Calculated properties

According to MACE-MPA-0 (machine-learned potential), monoclinic ZnPb3SeTe3 (space group Cm, #8) has a conventional cell volume (16 atoms) of 553.2 Å³.
According to DFT-r2SCAN, Ni2VGa (space group Fm-3m) has a conventional cell volume (Z = 4) of 189.3 Å³.
According to MACE-MPA-0 (machine-learned potential), MnO2 (space group Pnnm) has a conventional cell volume of 58.70 Å³, a number of formula units Z of 2 and a volume per atom of 9.783 Å³.
At the DFT-r2SCAN level, trigonal Th2N2S (space group P-3m1, #164) shows a conventional cell volume of 97.15 Å³ and a number of atoms in the cell of 5.